DFT results

formula & space group & method & result \\
\hline
YAg3Al & P21/m & DFT-r2SCAN & shortest Ag–Al bond length 2.62 Å; shortest Y–Ag bond length 3.03 Å \\
Sc3Ir2CuAl3 & P-62m & DFT-r2SCAN & shortest Cu–Al bond length 2.51 Å; shortest Ir–Al bond length 2.64 Å; shortest Sc–Ir bond length 2.77 Å \\
Zn3Zr2Sc3 & Immm & DFT-r2SCAN & shortest Sc–Zn bond length 2.80 Å; shortest Zr–Zn bond length 2.88 Å \\
AuHf4S8 & F-43m & DFT-r2SCAN & shortest Au–S bond length 2.43 Å; shortest Hf–S bond length 2.54 Å \\
Zn3AgSr2Ge4 & P-4m2 & DFT-r2SCAN & shortest Zn–Ge bond length 2.48 Å; shortest Ag–Ge bond length 2.64 Å; shortest Sr–Ge bond length 3.33 Å \\
SnMnPb2Cl8 & P2/m & r²SCAN+U+rVV10 & shortest Mn–Cl bond length 2.55 Å; shortest Sn–Cl bond length 2.80 Å; shortest Pb–Cl bond length 2.86 Å \\
Y5ScAu6 & Immm & DFT-r2SCAN & shortest Sc–Au bond length 2.95 Å; shortest Y–Au bond length 3.03 Å \\
anti-Ruddlesden-Popper Na4OI2 & - & DFT-r2SCAN & shortest Na–O bond length 2.26 Å; shortest Na–I bond length 3.28 Å \\
Bi5SnAu4 & C2/m & r²SCAN+rVV10 & shortest Au–Bi bond length 2.81 Å; shortest Au–Sn bond length 2.86 Å \\
TlKSiSe3 & C2/m & r²SCAN+rVV10 & shortest Si–Se bond length 2.23 Å; shortest Tl–Se bond length 3.05 Å; shortest K–Se bond length 3.33 Å \\
MnTi2Ge2 & P4/mbm & DFT-r2SCAN & smallest germanium–germanium separation d_min 2.49 Å; shortest Mn–Ge bond length 2.54 Å; shortest Ti–Ge bond length 2.57 Å \\
Tl2Mn2AsS6 & C2/m & DFT-r2SCAN & shortest Mn–S bond length 2.42 Å; shortest As–S bond length 2.51 Å; shortest Tl–S bond length 3.14 Å \\